Within hybrid DFT (HSE06), SiTe₂ [P2₁/c] is found to have a calculated bandgap of 1.41 eV.

Within OFR2, TiTaV2C4 [C2/m] (on the lattice of HfTaV2C4) is found to have an average DOS within approximately ±0.2 eV of the Fermi level of 0.498 states/eV per atom.

La₅Al [C2/m] was studied in DFT (r2SCAN), where its fractional change in magnetic moment per fractional change in volume equals 5.07 and its bulk modulus B equals 24.7 GPa.

Cs2BaPb2Se4 [C2/m] was studied in r2SCAN+rVV10, where its hole effective mass along b equals 0.74 m_e, its hole effective mass m_h* at 14° from [100] equals 1.1 m_e and its hole effective mass at 14° from the c* axis equals 3.7 m_e.

Within rMS-RPBEl, La₂Pd₄Al₃Si [P4̄m2] (biaxial ε_∥ = +2.4%, (100) plane) is found to have a cell volume per atom of 19.8 Å^3/atom.

Within rVV10, a neutral Ag vacancy in Ag₆Al [R3̄] (supercell of 28 atoms) is found to have an average DOS within approximately ±0.4 eV of the Fermi level of 0.289 states/eV per atom.

Within r2SCAN+U, CsNaUCl₆ [P3̄1c] is found to have an average volume of cesium atoms by Bader partitioning of 40.0 Å3, an average volume of sodium atoms by Bader partitioning of 9.3 Å3, an average volume of uranium atoms by Bader partitioning of 19.1 Å3 and an average volume of chlorine atoms by Bader partitioning of 36.7 Å3.

La5Ge2Bi [I4/mcm] was studied in DFT (r2SCAN), where its elastic stiffness constant C11 equals 89.5 GPa, its elastic stiffness constant C12 equals 30.7 GPa, its elastic stiffness constant C13 equals 33.0 GPa, its elastic stiffness constant C33 equals 65.5 GPa, its elastic stiffness constant C44 equals 27.9 GPa and its elastic stiffness constant C66 equals 28.2 GPa.

Within DFT (r2SCAN), SrAg₇Zn₅ [Imm2] is found to have an optical reflectivity R at 450 nm of 76 %, an optical reflectivity R at 550 nm of 79 %, an optical reflectivity R at 633 nm of 81 % and an optical reflectivity R at 650 nm of 82 %.

Within DFT (r2SCAN), the (10-10) surface of Pt3B2 [R-3c] (6.8 Å film) is found to have an average DOS within approximately ±0.2 eV of the Fermi level of 0.391 states/eV per atom.

spinel ZnCr2S4 [Fd-3m] was studied in DFT (r2SCAN), where its heat of formation equals -1.07 eV/atom.

AlTiNbO₆ [P4₂nm] was studied in DFT (r2SCAN) (remark: has imaginary modes; without LO-TO splitting), where its highest phonon wavenumber at q = 0 (without LO–TO splitting) equals 844 1/cm.

Within HSE06 + SOC, holes in Cs2PtH4 [P42/mnm] (remark: The holes are so heavy that they may hop rather than move in bands, which the calculation assumes) is found to have a thermopower at 900 K for a doping level of 1e+18 cm⁻³ of 818 uV/K, a thermopower at 900 K for a doping level of 1e+19 cm⁻³ of 620 uV/K, a thermopower at 900 K for a doping level of 1e+20 cm⁻³ of 421 uV/K and a thermopower at 900 K for a doping level of 1e+21 cm⁻³ of 218 uV/K.

Within PET-MAD-S 1.6 (machine-learned potential), CsKNH₅ [Cm] is found to have a heat of formation of -0.24 eV/atom.

Ta at the Ti position in ordered SrHf₀.₅Ti₀.₅O₃ [C2/m] (1 of 4 replaced) was studied in DFT (r2SCAN), where its substitution energy equals 1.23 eV.

Cs₂RbPb₂Cl₇ [I4/mmm] was studied in r2SCAN+rVV10 shifted to the HSE06 gap, where its energy at which direct absorption first reaches 1 per micrometre equals 3.17 eV, its calculated onset energy in excess of the band gap E_g equals 0.00 eV, its energy at which direct absorption first reaches 10 per micrometre equals 3.78 eV, its coefficient of direct absorption for 589 nm light equals 0.00 per μm and its theoretical maximum power conversion efficiency of a 0.5 μm thick solar cell from direct absorption equals 3.0 %.